Simulation summary

Crystal, Symmetry, Theory, Result
Fe3Co, "Pm-3m, no. 221", PBE, cell volume V (Z = 1) 47.08 Å³
Y6Te3Se2, "R-3m, no. 166", r2SCAN+rVV10, volume of the conventional unit cell (hexagonal axes) 918.7 Å³; number of atoms in the cell 33
EuVO2(SeO3)2, P-1, r2SCAN, unit cell volume (48 atoms) 648.5 Å³
CaSn2Te3, "P4/mmm, no. 123", r2SCAN, volume of the conventional unit cell 782.2 Å³; number of formula units Z 4